First-principles data

[r2SCAN] beta-BaHfP₂O₈: elastic constant (C11) = 178 GPa, elastic constant (C12) = 81.5 GPa, elastic constant (C13) = 31.6 GPa, elastic constant (C33) = 82.8 GPa, elastic constant (C44) = 45.7 GPa, elastic constant (C14) = 13.7 GPa
[r2SCAN] Al₄RhMn₃ [P2/m]: elastic constant (C46) = -9.8 GPa
[r2SCAN] Zr3Rh2PdZnIn2 [Amm2]: elastic constant (C11) = 152 GPa, elastic constant (C12) = 118 GPa, elastic constant (C13) = 117 GPa, elastic constant (C22) = 200 GPa, elastic constant (C23) = 110 GPa, elastic constant (C33) = 214 GPa
[r2SCAN+rVV10] TiS3 [Cmcm] (remark: elastically unstable): elastic constant (C11) = 114 GPa, elastic constant (C12) = 6.6 GPa, elastic constant (C13) = 20.8 GPa, elastic constant (C22) = 53.7 GPa, elastic constant (C23) = 16.0 GPa, elastic constant (C33) = 173 GPa
[r2SCAN] YIrGa [Pnma]: elastic constant (C11) = 178 GPa, elastic constant (C12) = 103 GPa, elastic constant (C13) = 91.5 GPa, elastic constant (C22) = 186 GPa, elastic constant (C23) = 131 GPa, elastic constant (C33) = 195 GPa
[r2SCAN+U] WInSr₂O₆ [P2₁/c]: elastic constant (C11) = 240 GPa, elastic constant (C12) = 123 GPa, elastic constant (C13) = 121 GPa, elastic constant (C22) = 226 GPa, elastic constant (C23) = 106 GPa, elastic constant (C33) = 259 GPa
[r2SCAN] SnMgLa₂O₆ [P2₁/c]: elastic constant (C11) = 270 GPa, elastic constant (C12) = 102 GPa, elastic constant (C13) = 108 GPa, elastic constant (C22) = 219 GPa, elastic constant (C23) = 94.4 GPa, elastic constant (C33) = 238 GPa
[r2SCAN+rVV10] La6Bi2As3Te [C2/m]: elastic constant (C46) = -9.7 GPa
[r2SCAN+rVV10] Mn4CrTe8 [C2/m]: elastic constant (C11) = 56.7 GPa, elastic constant (C12) = 32.4 GPa, elastic constant (C13) = 31.9 GPa, elastic constant (C22) = 83.4 GPa, elastic constant (C23) = 29.3 GPa, elastic constant (C33) = 79.1 GPa
[r2SCAN] Pt₇Pd₂CaSr₂ [R3̄m]: elastic constant (C11) = 234 GPa, elastic constant (C12) = 107 GPa, elastic constant (C13) = 96.3 GPa, elastic constant (C33) = 248 GPa, elastic constant (C44) = 50.4 GPa, elastic constant (C14) = 7.3 GPa
[r2SCAN] CaLaPd5P2 [P4/mmm]: elastic constant (C11) = 174 GPa, elastic constant (C12) = 86.0 GPa, elastic constant (C13) = 98.4 GPa, elastic constant (C33) = 169 GPa, elastic constant (C44) = 61.2 GPa, elastic constant (C66) = 47.2 GPa
[r2SCAN+U] MgV₂O₁₀P₂ [P2₁/c]: elastic constant (C46) = 4.9 GPa
[r2SCAN+U] TiW3(PO4)6 [P1]: elastic constant (C45) = 0.2 GPa, elastic constant (C46) = 9.7 GPa, elastic constant (C56) = -9.8 GPa
[r2SCAN] Zn₂AuMgY₄ [R3̄m]: elastic constant (C11) = 110 GPa, elastic constant (C12) = 46.7 GPa, elastic constant (C13) = 36.4 GPa, elastic constant (C33) = 123 GPa, elastic constant (C44) = 29.2 GPa, elastic constant (C14) = -8.6 GPa
[r2SCAN+U+rVV10] FeBr₂ [C2/m] (remark: elastically unstable): elastic constant (C11) = 67.6 GPa, elastic constant (C12) = 19.9 GPa, elastic constant (C13) = 9.4 GPa, elastic constant (C22) = 73.4 GPa, elastic constant (C23) = 9.2 GPa, elastic constant (C33) = 26.7 GPa
[r2SCAN] Sc₄AsTeSe₂ [P2/m]: elastic constant (C46) = 20.7 GPa
[r2SCAN+U] Co₃SnP₄O₁₆ [Pm]: elastic constant (C46) = 3.9 GPa
[r2SCAN] Pd₂MgBa [R3̄m]: elastic constant (C11) = 83.1 GPa, elastic constant (C12) = 28.4 GPa, elastic constant (C13) = 23.5 GPa, elastic constant (C33) = 74.8 GPa, elastic constant (C44) = 14.9 GPa, elastic constant (C14) = -1.9 GPa
[r2SCAN] Sr2NiIr2 [Immm]: elastic constant (C44) = 25.6 GPa, elastic constant (C55) = 26.7 GPa, elastic constant (C66) = 44.0 GPa
[r2SCAN] Co₂Ta₃Zr [Fmm2]: elastic constant (C44) = 46.2 GPa, elastic constant (C55) = 51.9 GPa, elastic constant (C66) = 66.3 GPa
[r2SCAN] Ga₂CuMg₈ [C2/m]: elastic constant (C11) = 78.4 GPa, elastic constant (C12) = 29.4 GPa, elastic constant (C13) = 29.6 GPa, elastic constant (C22) = 93.1 GPa, elastic constant (C23) = 37.3 GPa, elastic constant (C33) = 79.0 GPa
[r2SCAN] La3Ni [Pnma]: elastic constant (C11) = 53.3 GPa, elastic constant (C12) = 5.1 GPa, elastic constant (C13) = 22.0 GPa, elastic constant (C22) = 34.9 GPa, elastic constant (C23) = 20.8 GPa, elastic constant (C33) = 47.6 GPa
[r2SCAN] Ti₆CN [C2/m] (remark: elastically unstable): elastic constant (C11) = 311 GPa, elastic constant (C12) = 79.6 GPa, elastic constant (C13) = 121 GPa, elastic constant (C22) = 272 GPa, elastic constant (C23) = 63.9 GPa, elastic constant (C33) = 305 GPa
[r2SCAN] Cu₂Pd₃Ti₂ [C2/m]: elastic constant (C46) = 1.8 GPa
[r2SCAN] Rh₅Y₂B₄ [Fmmm]: elastic constant (C11) = 393 GPa, elastic constant (C12) = 109 GPa, elastic constant (C13) = 107 GPa, elastic constant (C22) = 298 GPa, elastic constant (C23) = 149 GPa, elastic constant (C33) = 384 GPa
[r2SCAN] MoW [Imma]: elastic constant (C11) = 524 GPa, elastic constant (C12) = 185 GPa, elastic constant (C13) = 185 GPa, elastic constant (C22) = 481 GPa, elastic constant (C23) = 224 GPa, elastic constant (C33) = 480 GPa
[r2SCAN] Cr₂CuBaO₈ [P1̄]: elastic constant (C45) = 2.2 GPa, elastic constant (C46) = -0.7 GPa, elastic constant (C56) = -15.6 GPa
[r2SCAN+rVV10] SrBaSb₂As₂ [Pm]: elastic constant (C44) = 17.7 GPa, elastic constant (C55) = 28.0 GPa, elastic constant (C66) = 27.5 GPa, elastic constant (C15) = -5.8 GPa, elastic constant (C25) = -0.9 GPa, elastic constant (C35) = 1.8 GPa
[r2SCAN] Zn₄AuSr₅ [P4/mmm]: elastic constant (C11) = 53.3 GPa, elastic constant (C12) = 19.8 GPa, elastic constant (C13) = 20.1 GPa, elastic constant (C33) = 51.7 GPa, elastic constant (C44) = 19.3 GPa, elastic constant (C66) = 21.3 GPa
[r2SCAN] AuYCaSe₃ [P2₁/m]: elastic constant (C44) = 25.1 GPa, elastic constant (C55) = 14.0 GPa, elastic constant (C66) = 31.5 GPa, elastic constant (C15) = -4.5 GPa, elastic constant (C25) = 5.9 GPa, elastic constant (C35) = 8.7 GPa
[r2SCAN+U] AlFeO₃ [R3̄]: elastic constant (C15) = 15.4 GPa
[r2SCAN+rVV10] CaBa₃Te₄ [P2/c]: elastic constant (C44) = 27.9 GPa, elastic constant (C55) = 28.3 GPa, elastic constant (C66) = 20.6 GPa, elastic constant (C15) = -10.8 GPa, elastic constant (C25) = 10.6 GPa, elastic constant (C35) = 0.0 GPa